r2SCAN gives tetragonal Ca2CuIn6Sn2 (P4/mmm) a Fermi-level density of states of 0.47 per eV per atom.
r2SCAN predicts that orthorhombic Mo2CoNi (Pmmm) has a Fermi-level density of states of 0.71 per eV per atom.
r²SCAN+rVV10 gives monoclinic La4AsPTe2 (P2/m) a Fermi-level density of states of 0.44 per eV per atom.
r2SCAN gives CuPdAsO6 (P-31c) a Fermi-level density of states of 0.30 per eV per atom.
r2SCAN gives orthorhombic Sc3Ni2Ge3 (Cmcm) a Fermi-level density of states of 0.34 per eV per atom.
r2SCAN gives orthorhombic YbRhIn (Pnma) a Fermi-level density of states of 0.96 per eV per atom.
r2SCAN predicts that orthorhombic Mg4Ga (Imma) has a Fermi-level density of states of 0.34 per eV per atom.
r2SCAN gives tetragonal Sc4MgPd5 (P4/mmm) a Fermi-level density of states of 0.51 per eV per atom.
r2SCAN gives trigonal Mg3RhCu2 (P-3m1) a Fermi-level density of states of 0.36 per eV per atom.
r2SCAN predicts that orthorhombic LaYIr2Ga4 (Amm2) has a Fermi-level density of states of 0.65 per eV per atom.
r2SCAN gives tetragonal HfRhIrAl (I-4m2) a Fermi-level density of states of 0.21 per eV per atom.
r2SCAN predicts that tetragonal La2Rh4PdSn3 (P-4m2) has a Fermi-level density of states of 0.52 per eV per atom.